Simulation summary

Na₂Cd₂PoO₆ (space group #12) was studied in r²SCAN with spin–orbit coupling, where its magnitude of the valence-band spin splitting equals 0.00 meV, its k-linear spin-splitting coefficient of the valence band equals 0.00 eV Å, its conduction-band spin splitting equals 0.00 meV and its CB spin-splitting coefficient α equals 0.00 eV Å.